DFT results

Task: estimate the DD-r²SCANH result for 2H-SiC in P6$_3$mc.
Answer: calculated energy gap 3.5 eV
As measured, it has a band gap of 3.2 eV (2H).